DFT results

- TlCr(SeO4)2 (space group P-3, trigonal): r2SCAN shifted to the HSE06 gap direct absorption edge (α = 1 μm⁻¹) 5.00 eV, computed absorption edge offset above Eg 0.38 eV, direct absorption edge (α = 10 μm⁻¹) 5.56 eV, α_dir(589 nm) 0.00 per μm, theoretical maximum power conversion efficiency of a 0.5 μm thick solar cell from direct absorption 0.0 %
- Mg4FeO5 (space group P-1, triclinic): r2SCAN+U shifted to the HSE06 gap direct absorption edge (α = 1 μm⁻¹) 4.43 eV, computed absorption edge offset above Eg 1.56 eV, direct absorption edge (α = 10 μm⁻¹) 5.85 eV, α_dir(589 nm) 0.00 per μm, theoretical maximum power conversion efficiency of a 0.5 μm thick solar cell from direct absorption 1.4 %
- In3Al13S21 (space group Cm, monoclinic): r2SCAN shifted to the HSE06 gap direct absorption edge (α = 1 μm⁻¹) 3.90 eV, computed absorption edge offset above Eg 0.14 eV, direct absorption edge (α = 10 μm⁻¹) 4.19 eV, α_dir(589 nm) 0.00 per μm, theoretical maximum power conversion efficiency of a 0.5 μm thick solar cell from direct absorption 0.1 %
- Sb2S6O21 (space group P-1): r2SCAN+rVV10 shifted to the HSE06 gap direct absorption edge (α = 1 μm⁻¹) 6.06 eV, computed absorption edge offset above Eg 0.08 eV, direct absorption edge (α = 10 μm⁻¹) 6.15 eV, α_dir(589 nm) 0.00 per μm, theoretical maximum power conversion efficiency of a 0.5 μm thick solar cell from direct absorption 0.0 %